Calculated properties

V8Ge2C3N3 (P-3m1) by r2SCAN => plasma frequency 1.80 eV, rms Fermi velocity 1.65 ×10⁵ m/s, resistivity times mean free path 27.4 ×10⁻¹⁶ Ω m², lowest plasma frequency 1.45 eV, highest plasma frequency 1.96 eV, resistivity times mean free path along best axis 23.4 ×10⁻¹⁶ Ω m²
Zr5Ru4Ir (P4/mmm) by r2SCAN => plasma frequency 4.22 eV, rms Fermi velocity 5.70 ×10⁵ m/s, resistivity times mean free path 17.0 ×10⁻¹⁶ Ω m², lowest plasma frequency 3.82 eV, highest plasma frequency 4.41 eV, resistivity times mean free path along best axis 15.5 ×10⁻¹⁶ Ω m²
Rh2VIn (I4/mmm) by r2SCAN => plasma frequency 3.70 eV, rms Fermi velocity 3.82 ×10⁵ m/s, resistivity times mean free path 14.6 ×10⁻¹⁶ Ω m², lowest plasma frequency 2.63 eV, highest plasma frequency 5.21 eV, resistivity times mean free path along best axis 8.05 ×10⁻¹⁶ Ω m²
niobium(IV) oxide (I41/amd) by r2SCAN => plasma frequency 5.04 eV, rms Fermi velocity 6.94 ×10⁵ m/s, resistivity times mean free path 13.6 ×10⁻¹⁶ Ω m², lowest plasma frequency 2.05 eV, highest plasma frequency 6.00 eV, resistivity times mean free path along best axis 9.63 ×10⁻¹⁶ Ω m²